Ni2Y5Sb in I4/mcm
functional: r²SCAN
remark: metallic, and in good metals electrons carry most of the heat
bulk over shear modulus: 2.73
longitudinal sound speed: 4.15 km/s
transverse sound speed: 2.06 km/s
mean sound speed: 2.31 km/s
Debye temperature: 237 K
minimum lattice thermal conductivity: 0.55 W/(m K)

Ba2Zn2As2O11Te in P21/c
functional: an estimate of Ce³⁺'s light (r2SCAN+U ΔSCF and a learned potential's force constants, scaled to measurement)
estimated energy of Ce³⁺'s 5d-4f emission: 3.73 eV